Q: What does LDA (VWN) give for AgCuAu₂Sc₂ (I4/mmm) (remark: doubtful: it includes the strain energy of another functional's geometry)?
A: The alloy formation enthalpy from the P4/mmm parent compounds ScAuAg and ScAuCu is 13.35 meV per atom.